{"formula": "CaGeTe2", "sg": "Imma", "xc": "PET-OMAD-S (machine-learned potential)", "unit-cell volume (Z = 8) [Å³]": 919.8}
{"formula": "BaSrZr2O6", "sg": "Cmcm", "xc": "DFT (r2SCAN)", "cell volume V [Å³]": 576.0, "number of formula units Z": 4, "volume per atom [Å³]": 14.40}
{"formula": "Nb", "xc": "r2SCAN+rVV10", "volume of the conventional unit cell [Å³]": 35.72, "number of atoms in the cell": 2}
{"formula": "AuLaO", "sg": "R-3m", "xc": "r2SCAN+rVV10", "cell volume V (hexagonal axes, 18 atoms) [Å³]": 378.9, "volume per atom [Å³]": 21.05}
{"formula": "Zr3N2", "sg": "R-3m", "xc": "vdW-DF-cx", "unit cell volume (hexagonal axes) [Å³]": 214.9, "number of atoms in the cell": 15}
{"formula": "Li2HSbS4", "sg": "P1", "xc": "MACE-MPA-0 (machine-learned potential)", "cell volume V (8 atoms) [Å³]": 178.1, "volume per atom [Å³]": 22.27}
{"formula": "AlSbFe2O6", "sg": "R3", "xc": "DFT (PBEsol)", "volume of the unit cell (hexagonal axes) [Å³]": 315.4, "number of formula units Z": 3, "volume per atom [Å³]": 10.51}
{"formula": "Ti2Hf4Si3Ge", "sg": "Cm", "xc": "DFT (PBEsol)", "unit cell volume [Å³]": 344.6, "number of formula units Z": 2}
{"formula": "O", "sg": "P42/mnm", "xc": "PET-OMat-S+D3(BJ) (machine-learned potential)", "conventional cell volume (4 atoms) [Å³]": 78.24}
{"formula": "SnAuLi2", "sg": "F-43m", "xc": "PW91", "unit cell volume (Z = 4) [Å³]": 280.5}
{"formula": "BeCN2", "sg": "Pmc21", "xc": "r2SCAN+rVV10", "volume of the unit cell (8 atoms) [Å³]": 78.96, "volume per atom [Å³]": 9.870}
{"formula": "ScLiRb2F6", "sg": "Fm-3m", "xc": "r2SCAN0", "unit-cell volume [Å³]": 566.0, "number of atoms in the cell": 40}
{"formula": "BaCs2ClI3", "sg": "Immm", "xc": "DFT (r2SCAN)", "volume of the unit cell [Å³]": 787.6, "number of formula units Z": 2}
{"formula": "Pt3ZnO4", "sg": "P2/m", "xc": "DFT (r2SCAN)", "unit cell volume [Å³]": 96.08, "number of formula units Z": 1}
{"formula": "Ti4CN3", "sg": "P4/mmm", "xc": "GFN1-xTB (tight binding)", "cell volume [Å³]": 74.94, "number of formula units Z": 1, "volume per atom [Å³]": 9.368}
{"formula": "ThCu2Se3", "sg": "C2/m", "xc": "r2SCAN+rVV10", "conventional cell volume [Å³]": 504.2, "number of atoms in the cell": 24, "volume per atom [Å³]": 21.01}